Formula	Symmetry	Case	Method	Remark	Result
Ga4Au2Ca3	C2/m	-	DFT-r2SCAN	-	unscreened intraband plasma energy 3.73 eV; smallest principal Drude plasma energy ħω_p 2.65 eV; lowest plasmon excitation energy 12.55 eV; Q_LSP (−ε′/ε″) at 633 nm 0.21; solar absorptance of an opaque sample 39 %; luminous transmittance of a 10 nm thick film 21 %
Sc3Zr8	C2/m	-	DFT-r2SCAN	-	interband contribution to ε_2 at 0.5 eV 89; interband contribution to ε_2 at 0.75 eV 55; interband contribution to ε_2 at 1 eV 43; interband contribution to ε_2 at 1.25 eV 32; interband contribution to ε_2 at 1.5 eV 25; interband contribution to ε_2 at 2 eV 16
Cr4Gd3LaO12	Pm	-	r2SCAN+U	-	E_above_hull 7 meV per atom; ρ_calc 7.38 g/cm3
Cd4Hg2S3Se3	P3m1	-0.8% biaxial strain in the (0001) plane	GW (G0W0@r2SCAN)	-	calculated min. direct gap 0.798 eV
SnCuYTe2Se	Cmcm	-	r2SCAN+rVV10	-	density of states effective mass for electrons 1.1 m_e; effective conduction band density of states (300 K) 3e+19 per cm³; gap to the next-higher conduction band 0.18 eV; hole eff. mass 0.74 m_e; hole DOS mass m_dh 0.68 m_e; valence-band effective DOS at 300 K 1.4e+19 per cm³
SnMnCr2N	P4/mmm	-	DFT-r2SCAN	-	reflectivity at 450 nm 43 %; reflectivity at 550 nm 47 %; reflectivity at 633 nm 52 %; reflectivity at 650 nm 52 %
NbTaCl6Br2	C2	-	OFR2	doubtful	directional harmonic mean hole mass ⟨1/m_h*⟩⁻¹ 8.748 m_e
Ga2V3HfN2	P3m1	-	DFT-r2SCAN	-	main component V_zz of the EFG tensor at Hf 9.01 ×10²¹ V/m²; Hf quadrupolar asymmetry parameter η_Q 0.07; Hf quadrupolar coupling constant C_Q (absolute value) 734 MHz; maximum hafnium nuclear quadrupole resonance (NQR) frequency 157 MHz
chalcopyrite MgSiAs2	I-42d	electron carriers	HSE06 + SOC	-	(PF/τ)_max (300 K) 6.5 ×10¹⁰ W/(m K² s); (PF/τ)_max (600 K) 23 ×10¹⁰ W/(m K² s); (PF/τ)_max (900 K) 51 ×10¹⁰ W/(m K² s)
ThRb2Cl6	P21/c	-	r2SCAN+rVV10	-	E_above_hull 54 meV per atom; cohesion energy 4.25 eV per atom; ρ_calc 3.41 g/cm3; E_form (SOC) -2.482 eV per atom
PrCsS2	R-3m	-	r2SCAN+rVV10	-	vibrational contribution to the free energy at 50 K 26 meV per atom; vibrational contribution to the free energy at 100 K 20 meV per atom; vibrational contribution to the free energy at 200 K -3 meV per atom; vibrational contribution to the free energy at 298 K -38 meV per atom; vibrational contribution to the free energy at 600 K -188 meV per atom; vibrational contribution to the free energy at 1000 K -447 meV per atom
Tl2ZrW3O12	C2	-	DFT-r2SCAN	-	E_above_hull 3 meV per atom; cohesion energy 6.13 eV per atom; ρ_calc 7.15 g/cm3; E_form (SOC) -2.329 eV per atom
AuPd2W	R-3m	-	DFT-PBEsol	-	DOS within ~0.2 eV of E_F 0.807 states/eV per atom; mean Fermi velocity ⟨v_F⟩ 4.737 10⁵ m/s
NaPdF4	P21/c	-	DFT-r2SCAN	-	shortest Pd–F bond length 1.93 angstrom; shortest Na–F bond length 2.24 angstrom
Th12Rb24Se37	P1	-	DFT-HSE06	-	calculated minimum direct energy gap 2.99 eV; bandgap calculated with spin–orbit coupling (SOC) 2.92 eV
tetragonal Si3Ge (112) [diamond structure (110)] with a cubic AlP (110) overlayer	-	-	r2SCAN+rVV10 with HSE06 band edges	-	VBM of the film relative to the substrate -1.42 eV; CBM of the film relative to the substrate 0.0187 eV
Pd2Ti2GeSi	R3m	+2.4% biaxial strain in the (0001) plane, other dimensions held	DFT-PBEsol	doubtful	static ε_r 27.6
Mg3ZnSn2O8	Imm2	neutral Zn-on-Mg antisite (4-fold site), 28-atom cell	optB88-vdW	-	calculated largest gap near E_F 2.420 eV; calculated occupied-unoccupied gap 2.420 eV
Ba2AgAu3As4	P-4m2	-	DFT-r2SCAN	-	enthalpy of formation -0.62 eV per atom
Sc2GeTe	R-3m	-	PET-MAD-S 1.6 (machine-learned potential)	without LO-TO splitting	highest optical phonon frequency at Γ 250 cm^-1
Ir3MgLa5O16	P-1	-	DFT-r2SCAN	-	largest local spin moment inside an integration sphere 0.77 Bohr magnetons
Rh2PdSe4	C2/m	-	DFT-r2SCAN	-	average Bader charge of Pd 0.26 e; average Bader charge of Rh 0.31 e; average Bader charge of Se -0.22 e
Sc4FeRh	C2/c	-	DFT-r2SCAN	-	avg. Bader vol. (Sc) 13.9 Å3; avg. Bader vol. (Fe) 26.4 Å3; avg. Bader vol. (Rh) 37.6 Å3
NbCa2Na3Se6	C2/m	-	r2SCAN+rVV10	-	average Bader charge of Na 0.86 e; average Bader charge of Ca 1.47 e; average Bader charge of Nb 1.94 e; average Bader charge of Se -1.24 e